Simulation summary

compound; symmetry; theory; remark; result
Cs2 F6 Rb1 Y1; Fm-3m; DFT-PBE; -; "conventional cell volume 944.0 Å³; number of atoms in the cell 40; volume per atom 23.60 Å³"
As1 Ga1 La2 Pd2; Imm2; optB88-vdW; -; cell volume (Z = 2) 282.1 Å³
Sc2Si2N4Se; P21; r²SCAN+rVV10; -; "unit cell volume 230.0 Å³; number of atoms in the cell 18; volume per atom 12.78 Å³"
Rh3In; I4/mmm; DFT-PBEsol; -; "unit cell volume 118.6 Å³; number of formula units Z 2"
Hf2TiSSe5; Cm; HSE06+D3(BJ); -; "volume of the conventional unit cell 400.2 Å³; number of formula units Z 2"
Cd1 H6 Sr2; I4/mmm; MS2; -; volume of the unit cell (18 atoms) 232.1 Å³
Mn2 O8 V3; R-3m; DFT-r2SCAN; -; volume of the unit cell (hexagonal axes, 39 atoms) 432.9 Å³
Ba3 Ir1 Ni1; R3m; r²SCAN+rVV10; -; "unit cell volume (hexagonal axes) 580.9 Å³; number of formula units Z 3"
Ge1 Hf3 O8; Cmmm; DFT-PBE; -; unit-cell volume (Z = 2) 255.9 Å³
Mg3 Pb3 S1 Se5; P3m1; DFT-HSE06; -; "unit cell volume 291.2 Å³; number of atoms in the cell 12"
BaO3; Aea2; optB88-vdW; -; "unit cell volume 273.0 Å³; number of formula units Z 4"
Hf2 Si3 Ti2; C2/m; SOGGA; -; "cell volume 226.6 Å³; number of atoms in the cell 14"
Fe3 Ir3 Pd1; Cmcm; DFT-PBEsol; -; volume of the conventional unit cell (Z = 4) 363.0 Å³
Al2 H8 K1 Tl1; Cmmm; PET-MAD-S 1.6 (machine-learned potential); -; "unit cell volume 275.9 Å³; number of atoms in the cell 24"
Ag2 S1 Se4 Sr2 Zr1; Cm; DFT-HSE06; -; "conventional cell volume 499.0 Å³; number of atoms in the cell 20"
Ni8 Sc1 Y3; R3m; DFT-r2SCAN; -; unit-cell volume (hexagonal axes, Z = 3) 527.0 Å³
Be1 Se2 Zn1; I-42d; PET-OMAD-S (machine-learned potential); -; conventional cell volume (16 atoms) 310.6 Å³
bcc Au; -; SCAN; -; "unit-cell volume 34.10 Å³; number of atoms in the cell 2"
Co1 Ge1 Li2 S4; Pc; DFT-r2SCAN; -; volume of the unit cell (Z = 2) 317.3 Å³
Fe1 Na3 O4; C2/m; r²SCAN+U; -; unit cell volume (Z = 2) 172.2 Å³
InSn3Sb; R3m; r²SCAN+rVV10; -; "unit cell volume (hexagonal axes) 1046 Å³; number of atoms in the cell 30; volume per atom 34.87 Å³"
CdV2O6; Pbcn; r²SCAN+U; -; "conventional cell volume (Z = 4) 398.2 Å³; volume per atom 11.06 Å³"
Li2AlBZrO6; R3m; DFT-PBE; doubtful; "cell volume (hexagonal axes) 425.4 Å³; number of formula units Z 3; volume per atom 12.89 Å³"
I3 Si1; C2/m; DFT (LDA); -; conventional cell volume (16 atoms) 613.7 Å³